First-principles data

FeAl7Mo8O24 (space group Pm) / r2SCAN+U / unit cell volume (40 atoms) 482.0 Å³